Calculated properties

Task: estimate the r²SCAN+rVV10 result for In5Ir in I4/mcm, #140.
Answer: volume of the unit cell 533.8 Å³ and number of atoms in the cell 24

Task: estimate the EAM (force field) result for NiMo3 in P2/m.
Answer: volume of the conventional unit cell 59.81 Å³ and number of atoms in the cell 4

Q: What does DFT (PBE) give for InScSn in F-43m, #216?
A: The unit-cell volume (12 atoms) is 332.0 Å³.

Q: What does DFT (PBEsol) give for NbNi2Rh2W in Imm2, #44?
A: The volume of the conventional unit cell (Z = 2) is 162.2 Å³.

Task: estimate the optB88-vdW result for BaCaCu2Ga2 in P-3m1, #164.
Answer: unit cell volume (6 atoms) 139.5 Å³

Q: What does rev-vdW-DF2 give for HfSe5 in Cmcm, #63?
A: The volume of the unit cell (24 atoms) is 622.3 Å³ and the volume per atom is 25.93 Å³.

Q: What does DFT (PBEsol) give for TaTiMo10 in P-1?
A: The cell volume (12 atoms) is 185.6 Å³.

Task: estimate the r²SCAN+D4 result for SeTeTi in P3m1, #156.
Answer: unit cell volume 153.9 Å³ and number of atoms in the cell 6

Task: estimate the DFT (PBEsol) result for Al5As5InN in Pmm2, #25.
Answer: volume of the conventional unit cell 254.2 Å³ and number of formula units Z 1

Task: estimate the HSE06 hybrid DFT result for AgV2O6 in P-1.
Answer: cell volume V 126.1 Å³ and number of formula units Z 1

Task: estimate the r2SCAN meta-GGA result for LaN6Sr3 in R3c, #161.
Answer: unit cell volume (hexagonal axes) 930.0 Å³ and number of atoms in the cell 60

Task: estimate the DFT-LDA result for Mg2Co3Ni3C2 in P4mm.
Answer: unit-cell volume 102.5 Å³ and number of formula units Z 1

Q: What does r2SCAN meta-GGA give for AgAlCu2 in P4mm, #99?
A: The unit-cell volume (Z = 1) is 54.62 Å³ and the volume per atom is 13.65 Å³.

Q: What does r2SCAN meta-GGA give for K2MnNiO4 in I-4, #82?
A: The conventional cell volume is 232.6 Å³ and the number of atoms in the cell is 16.

Task: estimate the r2SCAN meta-GGA result for InMo6S8 Chevrel phase.
Answer: volume of the conventional unit cell (hexagonal axes, 45 atoms) 835.2 Å³ and volume per atom 18.56 Å³

Task: estimate the HSE06 hybrid DFT result for AgTi4Zn in P4/mmm, #123.
Answer: volume of the conventional unit cell (6 atoms) 99.76 Å³ and volume per atom 16.63 Å³

Task: estimate the DFT (PBEsol) result for In3La2Sn in Cm, #8.
Answer: unit cell volume (12 atoms) 328.6 Å³

Task: estimate the r²SCAN+U result for Ba3NiO5 in I4/mcm, #140.
Answer: conventional cell volume 611.6 Å³ and number of formula units Z 4

Q: What does OFR2 give for Cr2Se4Zn in Fd-3m, #227?
A: The volume of the unit cell (56 atoms) is 1132 Å³.

Task: estimate the vdW-DF3-opt1 result for Ga9Mo2Ti in Fmmm, #69.
Answer: cell volume V 717.2 Å³ and number of formula units Z 4

Q: What does r²SCAN+rVV10 give for Br5CsRa2 in I4/mcm, #140?
A: The unit cell volume is 1224 Å³ and the number of formula units Z is 4.

Q: What does PET-OMat-S (machine-learned potential) give for In4Sb3Se in Pmm2, #25?
A: The unit cell volume (8 atoms) is 229.7 Å³.

Q: What does HSE06 hybrid DFT give for VGe2 (vanadium digermanide) in I4/mmm, #139?
A: The unit cell volume is 85.56 Å³ and the number of formula units Z is 2.

Q: What does LAK give for AsIn2Sb in Cm, #8?
A: The unit cell volume is 539.7 Å³ and the number of formula units Z is 4.

Q: What does r2SCAN meta-GGA give for Ir15Os3W14 in P1, #1?
A: The unit-cell volume is 472.3 Å³ and the number of formula units Z is 1.

Q: What does r²SCAN+D3(BJ) give for In2O11Si3Sn in P1, #1?
A: The unit cell volume (Z = 1) is 237.5 Å³.

Task: estimate the EAM (force field) result for MoFe3Co in Cm.
Answer: conventional cell volume (10 atoms) 123.3 Å³

Task: estimate the r²SCAN+rVV10 result for Ba3Bi2S7 in C2/m, #12.
Answer: unit cell volume 1387 Å³ and number of atoms in the cell 48

Q: What does r2SCAN meta-GGA give for Al8As7P in Cm, #8?
A: The unit cell volume (32 atoms) is 724.3 Å³.

Task: estimate the r2SCAN meta-GGA result for C2Tl2Zr3 in R-3m, #166.
Answer: unit cell volume (hexagonal axes) 376.3 Å³ and number of formula units Z 3

Q: What does DFT (PBEsol) give for Mg2Y in P6/mmm, #191?
A: The conventional cell volume (Z = 1) is 76.03 Å³.

Task: estimate the r2SCAN meta-GGA result for cubic calcium titanium oxide.
Answer: cell volume (Z = 1) 57.17 Å³